1. ZnRhNiMn in F-43m: DFT (r2SCAN) wavelength (dip in reflectance) 410 nm, reflectance (dip in reflectance) 43 %
2. V2RuC in R-3m: DFT (r2SCAN) wavelength (dip in reflectance) 580 nm, reflectance (dip in reflectance) 61 %